Sr2ZrTiO6 (Fm-3m)
functional: DFT-PBEsol
cell volume V: 515.4 Å³
number of atoms in the cell: 40
volume per atom: 12.89 Å³

tetragonal Hf₂CN (P4/nmm)
functional: DFT (r2SCAN)
cell volume V (Z = 2): 96.48 Å³